Calculated properties

## Ag2 Br1 Cl1 (space group R-3m, #166)
PET-MAD-S 1.6 (machine-learned potential) results
volume of the unit cell (hexagonal axes): 273.7 Å³
number of formula units Z: 3

## Lu2 Pb1 Se4 (space group I41/amd, #141)
HSE06+D3 results
volume of the unit cell (28 atoms): 748.2 Å³

## Al6 Ca4 O13 (space group I-43m, #217)
DFT-r2SCAN results
volume of the unit cell: 680.3 Å³
number of formula units Z: 2

## Cd4SeS3 (space group P-43m)
Stillinger-Weber (force field) results
volume of the unit cell (8 atoms): 204.2 Å³

## CdHg2S3 (space group I-4m2)
PET-OMAD-S (machine-learned potential) results
volume of the unit cell (12 atoms): 301.4 Å³
volume per atom: 25.12 Å³

## Al1 Ni12 Zn3 (space group P4/mmm, #123)
DFT-r2SCAN results
volume of the unit cell (16 atoms): 176.2 Å³
volume per atom: 11.01 Å³

## C1 Ta1 Zr1 (space group R3m, #160)
DFT-PBEsol results
volume of the unit cell (hexagonal axes, Z = 3): 135.5 Å³

## CsCl-type RuSi
DFT-r2SCAN results
volume of the unit cell: 24.70 Å³
number of atoms in the cell: 2